DFT results

compound, space group, theory, frequency of the lowest Γ-point optical mode (negative values denote imaginary frequencies) [cm⁻¹]
La2CdS4, Fd-3m, DFT (PBE), 24.24